DFT results

| Formula | Space group | Functional | Result |
|---|---|---|---|
| GaAgBa2 | #160 | r²SCAN+rVV10 | cell volume V (hexagonal axes, 12 atoms) 477.2 Å³ |
| Zn3CdO4 | #31 | r²SCAN+rVV10 | unit cell volume 203.2 Å³; number of formula units Z 2 |
| Ni17Sc2 | #166 | r2SCAN meta-GGA | cell volume (hexagonal axes) 671.5 Å³; number of atoms in the cell 57 |
| Au2PtBa3Sb3 | #155 | PET-OMat-S (machine-learned potential) | unit cell volume (hexagonal axes) 851.0 Å³; number of atoms in the cell 27 |
| BiGd2O2 | #139 | HSE06 hybrid DFT | unit cell volume 209.2 Å³; number of formula units Z 2 |
| Fe11Si5 | #221 | r2SCAN meta-GGA | conventional cell volume (16 atoms) 169.6 Å³ |
| lambda-tantalum pentoxide | - | HSE06 hybrid DFT | volume of the unit cell (Z = 2) 172.1 Å³ |
| Sc3CsO5 | #187 | r²SCAN+rVV10 | unit-cell volume 125.3 Å³; number of atoms in the cell 9 |
| Hg3CdS4 | #215 | r2SCAN meta-GGA | conventional cell volume 207.0 Å³; number of atoms in the cell 8; volume per atom 25.87 Å³ |
| GaAuTe2 | #187 | PBE+D3(BJ) | unit cell volume (12 atoms) 375.5 Å³ |
| PtLaGe3 | #42 | DFT (PBEsol) | unit-cell volume 397.9 Å³; number of formula units Z 4 |
| Ta9Ti7Ba6O42 | #143 | r2SCAN meta-GGA | volume of the unit cell (Z = 1) 844.8 Å³ |
| Zn2TeSe | C2 | Stillinger-Weber (force field) | unit cell volume 205.1 Å³; number of atoms in the cell 8 |
| Ni4Zr3Ge4 | #71 | MACE-MPA-0 (machine-learned potential) | conventional cell volume 336.2 Å³; number of atoms in the cell 22 |
| SnPbSTe | #160 | MACE-MPA-0 (machine-learned potential) | unit-cell volume (hexagonal axes) 366.9 Å³; number of atoms in the cell 12; volume per atom 30.58 Å³ |
| ZnMoO4 | P2/c | OFR2 | cell volume V 130.3 Å³; number of formula units Z 2 |
| Rb3Sc(BO3)2 | P-3m1 | r2SCAN meta-GGA | unit cell volume 178.7 Å³; number of formula units Z 1 |
| Ta2Nb3P5 | C2/m | PET-OMat-S (machine-learned potential) | conventional cell volume (20 atoms) 330.0 Å³ |
| Ge6SiO8 | #216 | MACE-MPA-0 (machine-learned potential) | cell volume (Z = 4) 958.8 Å³ |
| AlGa3Sb4 | #160 | DFT-LDA | unit cell volume (hexagonal axes) 668.0 Å³; number of formula units Z 3 |
| MnFePt6Ni | Fmm2 | DFT (PBEsol) | unit-cell volume (36 atoms) 502.5 Å³; volume per atom 13.96 Å³ |
| OsCl3F | Pmma | r²SCAN+rVV10 | unit cell volume (Z = 2) 204.8 Å³ |
| CeSr2N2Cl2 | #139 | r2SCAN meta-GGA | conventional cell volume 308.3 Å³; number of atoms in the cell 14 |
| Tl2Hg3Te4 | C2/c | r²SCAN+rVV10 | unit cell volume (36 atoms) 1159 Å³ |
| Zr2Si2TeSe | #99 | r2SCAN meta-GGA | cell volume V (6 atoms) 126.3 Å³; volume per atom 21.05 Å³ |
| CdZn25OS25 | R3 | HSE06 hybrid DFT | cell volume (hexagonal axes) 3084 Å³; number of formula units Z 3; volume per atom 19.77 Å³ |
| Zn4Au3Pd | #123 | r²SCAN+D3(BJ)-ATM+SOC | volume of the unit cell 120.0 Å³; number of formula units Z 1; volume per atom 15.00 Å³ |
| AlGaNP | #156 | SevenNet-l3i5 (machine-learned potential) | cell volume V 60.39 Å³; number of formula units Z 1 |
| GeSi3O8 | #5 | rigid-ion Morse (force field) | volume of the conventional unit cell 347.7 Å³; number of formula units Z 2 |
| Mn3Zn2O8 | #212 | r²SCAN+U | cell volume 548.1 Å³; number of atoms in the cell 52 |
| CdO (cadmium oxide) | #225 | DFT-LDA | unit cell volume 99.34 Å³; number of atoms in the cell 8; volume per atom 12.42 Å³ |
| AlGa3Sb3As | #8 | r2SCAN meta-GGA | conventional cell volume 437.4 Å³; number of atoms in the cell 16; volume per atom 27.33 Å³ |